Calculated properties

Task: estimate the r²SCAN+rVV10 result for orthorhombic C₁₂H₁₂N₄NiO₄ (space group No. 70).
Answer: maximum local spin magnetic moment μ_spin within a sphere 1.65 Bohr magnetons

Q: What does DFT (r2SCAN) give for orthorhombic Ga₂AuBaSi (space group No. 44)?
A: The Im ε_inter at ħω = 3 eV is 16 and the Im ε_inter at ħω = 5 eV is 6.7.